First-principles data

| Formula | Symmetry | Theory | Result |
|---|---|---|---|
| Rb₂RuCl₅F | I4mm, No. 107 | r²SCAN+rVV10 | in-plane electron effective mass m*_ab 38 m0 |
| beta-Cu₂As₂O₇ | - | r²SCAN | conduction-band effective mass at 19° from [101] 2.2 m0; effective electron mass in the b direction 2.6 m0; conduction-band effective mass at 6° from [101̄] 15 m0 |
| ScPSe2S2 | P-1 | r²SCAN+rVV10 | effective mass m_n* for electrons 21° away from the a axis 0.59 m0; effective electron mass along a direction 22° from [010] 1.1 m0; conduction-band effective mass at 22° from [11̄1] 2.7 m0 |
| Ag₉GaS₆ | P1, No. 1 | r²SCAN | conduction-band effective mass at 8° from [110] 0.11 m0; conduction-band effective mass at 21° from [11̄0] 0.13 m0; effective electron mass at 13° to the c direction 0.17 m0 |
| C₃₀H₃₂N₂O₈ | P1̄, No. 2 | r²SCAN+rVV10 | conduction-band effective mass at 10° from [101] 20 m0 |
| YbCO3 | Pmmn | r²SCAN | electron effective mass along a 2.6 m0; electron effective mass along c 3.0 m0; effective electron mass in the b direction 3.2 m0 |
| NaBa4Ge3S10Cl | P63 | r²SCAN+rVV10 | in-plane electron effective mass m*_ab 0.70 m0; electron effective mass along c 0.38 m0 |
| SrAlSiH | P3m1, No. 156 | r²SCAN | in-plane electron effective mass m*_ab 0.25 m0; electron effective mass along c 1.6 m0 |
| PbMgGe₂Cl₈ | P1̄, No. 2 | r²SCAN+rVV10 | conduction-band effective mass at 6° from [11̄0] 0.44 m0; conduction-band effective mass at 17° from [111] 2.3 m0; conduction-band effective mass at 16° from [111̄] 4.1 m0 |
| SrAgScF₆ | P3̄1c, No. 163 | r²SCAN | in-plane electron effective mass m*_ab 0.64 m0; electron effective mass along c 0.71 m0 |
| RbV₂SbO₈ | Pnma, No. 62 | r²SCAN | effective electron mass in the b direction 1.3 m0; electron effective mass along a 11 m0 |
| ThO2 | Pnma | r²SCAN | electron effective mass along a 1.4 m0; electron effective mass along c 1.9 m0; effective electron mass in the b direction 2.2 m0 |
| AuNbF₁₀ | P1̄, No. 2 | r²SCAN+rVV10 | effective mass m_n* for electrons 9° away from the a axis 3.8 m0; electron effective mass at 9° from the normal to the ac plane 21 m0 |
| C₁₅H₉BrCl₂O | P1̄, No. 2 | r²SCAN+rVV10 | effective electron mass along a direction 8° from [010] 2.3 m0; effective mass m_n* for electrons 7° away from the a axis 13 m0 |
| BaMg₂BiSb | P3m1, No. 156 | r²SCAN+rVV10 | in-plane electron effective mass m*_ab 0.25 m0; electron effective mass along c 1.8 m0 |
| Sb4O4(SO4)(OH)2 | Pca21 | r²SCAN | electron effective mass along a 1.0 m0; electron effective mass along c 1.3 m0; effective electron mass in the b direction 1.5 m0 |